Calculated properties

## CoAl2 in Cmcm
HSE06 results
volume of the unit cell (12 atoms): 150.9 Å³

## CaGeTe2 in R-3m
r²SCAN+rVV10 results
conventional cell volume (hexagonal axes, 12 atoms): 352.7 Å³

## hexagonal MoScSi in P-62m, no. 189
r2SCAN results
unit cell volume (9 atoms): 151.4 Å³
volume per atom: 16.82 Å³

## triclinic Sn3Ac2 in P-1, no. 2
r2SCAN results
cell volume: 667.0 Å³
number of formula units Z: 4

## tetragonal Au2NdGe2 in I4/mmm, no. 139
PBEsol results
conventional cell volume: 199.7 Å³
number of atoms in the cell: 10

## monoclinic InIr in C2/m, no. 12
PBEsol results
cell volume V (20 atoms): 359.0 Å³

## orthorhombic InPt2Zn in Cmcm, no. 63
HSE06 results
cell volume V (Z = 4): 256.6 Å³
volume per atom: 16.03 Å³

## monoclinic Al7Ag6O12 in C2/m, no. 12
r2SCAN results
cell volume V (50 atoms): 549.0 Å³
volume per atom: 10.98 Å³

## rhombohedral ThLaN2 in R-3m, no. 166
r2SCAN results
volume of the conventional unit cell (hexagonal axes): 215.0 Å³
number of formula units Z: 3

## LaCuOSe in P4/nmm
PET-MAD-S 1.6 (machine-learned potential) results
cell volume V (8 atoms): 144.8 Å³

## monoclinic HfTl2I4Cl2 in C2/m, no. 12
r²SCAN+rVV10 results
unit-cell volume (Z = 2): 623.7 Å³
volume per atom: 34.65 Å³

## monoclinic Sr2Ge4Te5S in C2/m, no. 12
PBEsol results
unit-cell volume (24 atoms): 673.4 Å³